Calculated properties

Crystal	Space group	Case	Theory	Remark	Result	measured
MgHg2CdTe4	I-42m	-	r²SCAN+rVV10	-	DOS effective mass md* of the conduction band 0.074 m_0; effective conduction band density of states (300 K) 5e+17 per cm³; gap to the next-higher conduction band 1.96 eV; hole effective mass 0.59 m_0; effective hole mass for density of states calculations 1.3 m_0; valence-band effective DOS at room temperature 3.9e+19 per cm³	-
a-La₂O₃	-	C at an interstitial site, mean value for the sites sampled	HSE06	this method missed its lab check; a learned potential made the glass; only 1 of 3 sites gave a value	unrelaxed charge transition level from E_VBM, +3 → +2 in the +3 geometry 4.42 eV; +3 → +2 charge transition level below the conduction band bottom, atoms fixed in the relaxed structure of charge state +3 0.50 eV	-
BaZnAs2	I4/mmm	-	r²SCAN+rVV10	-	lightness in the CIE L*a*b* color space 55; CIE a* 1; CIELAB b* (+ yellow, − blue) -11; C*ab 11	-
CaAgRuF6	P42nm	-	r²SCAN shifted to the HSE06 gap	-	no(589 nm) 1.61; RI at 589 nm (along c) 1.63	-
intermetallic Nb₂MnRu	#123	-	r2SCAN	-	Nb 4d contribution to N(EF) in states per eV per Nb atom 0.61; Mn 3d contribution to N(EF) in states per eV per Mn atom 0.32; Ru 4d contribution to N(EF) in states per eV per Ru atom 0.47	-
Sr2NI	R-3m	at 300 K	r²SCAN+rVV10	-	a-axis phonon thermal conductivity κph 3.8 W/m-K; b-axis lattice thermal conductivity 3.8 W/m-K; κph ∥ c 2.6 W/m-K	-
strontium vanadium oxide (SrV₂O₅)	#59	300 K	r²SCAN+U	-	median speed of heat-carrying phonons along the highest-κ direction 2.5 km/s; median τ of heat-carrying phonons along the κ_max direction 9.1 ps	-
cesium lutetium oxide (CsLuO₂)	#194	-	MACE-MPA-0 (machine-learned potential)	-	lowest q = 0 optical phonon frequency ν_opt (minus sign if imaginary) 38.21 cm^-1	-
LaIr2SnGe	P4/nmm	-	r2SCAN	-	density of electronic states at εF 0.59 per eV per atom	-
Sr4SnRuO8	P4/mmm	-	r2SCAN	-	volume-normalized absorption cross section of a small nanosphere in water (400–700 nm) 4.8 μm²/μm³; volume-normalized absorption cross section of a small nanosphere in water (700–1350 nm) 0.91 μm²/μm³	-
Fm-3m Ag(111)/P-3m1 SrMg₂As₂(0001) interface	-	-	r²SCAN+rVV10	-	shortest interatomic distance across the interface 2.68 Å; interface dipole 1.21 eV	-
ordered Mg₀.₈Zn₀.₂Se	#160	external pressure of 6 GPa	r2SCAN	-	a-axis length 4.030 Å; lattice constant c 49.58 Å; mass per unit volume 3.983 g/cm^3; mean nearest-neighbor separation 2.459 Å; distance from magnesium to the closest atom in its first coordination shell 2.476 Å; maximum first-shell Mg–neighbour separation r_max 2.496 Å	-
PdAu3In2	C2/m	(001) surface, 8.9 Å film	HSE06	doubtful: it includes the strain energy of another functional's geometry	γ_surf 0.8 J m⁻²	-
La2Au2Zn3	C2/m	-	r2SCAN	metallic, and in good metals electrons carry most of the heat	Pugh ratio (K/G) 3.45; longitudinal sound velocity 3.32 km/s; transverse elastic wave velocity vt 1.52 km/s; average sound velocity 1.71 km/s; Debye temperature θD 182 K; theoretical minimum κL 0.45 W/m-K	-
SeTe₂	#1	biaxial ε∥ = +1%, (001) plane	LDA	-	lowest q = 0 optical phonon frequency ν_opt (minus sign if imaginary) 51.95 cm^-1	-
silver lead phosphide (AgPbP)	#160	-	SOGGA	-	ΔEf 0.4 eV per atom	-
RbBS3	P21/c	Br on S's site, site 4e at 0.06 0.7 0.87	r²SCAN with HSE06 band edges	further charges may be stable	(1+/1-) CTL above the VBM 1.44 eV; (1+/1-) CTL below the CBM 2.03 eV	-
CIn₂NTi₄	#164	-	r2SCAN	-	elastic constant C11 288 GPa; elastic constant C12 81.1 GPa; elastic constant C13 71.0 GPa; elastic constant C33 274 GPa; elastic constant C44 99.6 GPa; elastic constant C14 2.3 GPa	-
alpha-Cr	-	biaxial ε∥ = +1%, (001) plane	TPSS	-	reflectance R at λ = 589 nm 65.07 %; real part of the complex refractive index at 589 nm 4.670; imaginary part of the refractive index at 589 nm 4.618; real part of the complex refractive index at 193 nm 1.052; imaginary part of the refractive index at 193 nm 1.834	unstrained Cr (Im-3m): refractive index = 3.1 (at 630 nm)
Zn4SeS2Te	I-4	+1% biaxial strain in the (100) plane	r2SCAN	-	volume per atom 23 A^3/atom	-
calcium copper fluoride (CaCu₂F₉)	#150	-	r2SCAN	-	Ca-projected mean phonon frequency 204 cm^-1; Cu-projected mean phonon frequency 294 cm^-1; F-projected mean phonon frequency 279 cm^-1	-
beryllium selenide (BeSe)	#136	p-type transport	r²SCAN + spin-orbit coupling	-	(S²σ/τ)_max at room temperature subject to abs(S) ≥ 100 μV/K 6.2 ×10¹⁰ W/(m K² s); (S²σ/τ)_max at T = 600 K subject to abs(S) ≥ 100 μV/K 21 ×10¹⁰ W/(m K² s)	-
intermetallic Ti₃Mo	#225	-	revTPSS	doubtful: it includes the strain energy of another functional's geometry	ΔEf 0.0 eV per atom	-
K2TiF6	P-3m1	holes	HSE06 + spin-orbit coupling	The holes are so heavy that they may hop rather than move in bands, which the calculation assumes	thermoelectric power at 900 K and a carrier density of 1e+18 cm⁻³ 951 uV/K; thermoelectric power at 900 K and a carrier density of 1e+19 cm⁻³ 753 uV/K; thermoelectric power at 900 K and a carrier density of 1e+20 cm⁻³ 555 uV/K; thermoelectric power at 900 K and a carrier density of 1e+21 cm⁻³ 357 uV/K	-
barium niobium oxide (Ba₂Nb₅O₉)	#123	-	r2SCAN	-	theoretical bandgap energy 0.0 eV	-
intermetallic CaNi₄Ga	#65	-	r2SCAN	-	plasma frequency ωp 4.29 eV; r.m.s. Fermi speed 3.85 ×10⁵ m/s; bulk resistivity × electron mean free path 10.8 ×10⁻¹⁶ Ω m²; minimum unscreened plasma frequency 3.82 eV; ωp,max 4.65 eV; ρλ product along the best axis 8.97 ×10⁻¹⁶ Ω m²	-
a-Sn₂₅.₃Ge₅.₇In₂.₇O₆₆.₂	-	-	r2SCAN	a learned potential made the glass	total dielectric constant (electronic + ionic) 14.4	-
Ba2Cu(PO4)2	C2/m	-	r²SCAN+U	-	incompressibility 68 GPa	-
InSn2Bi	I-42d	-	r²SCAN+rVV10	-	reflectivity at 450 nm 46 %; reflectivity at 550 nm 45 %; reflectivity at 633 nm 44 %; reflectivity at 650 nm 43 %	-
Bi₂O₂Se	#139	-	HSE06	-	theoretical bandgap energy 1.1 eV	-
lanthanum aluminum sulfide (LaAlS₃)	#167	+3% strain along the [1-100] axis, no transverse cell relaxation	PBEsol	-	theoretical bandgap energy 1.3 eV	-
Al₂As₂GaP	#44	biaxial ε∥ = -2%, (100) plane	PBEsol	-	total (electronic + ionic) dielectric constant 12	-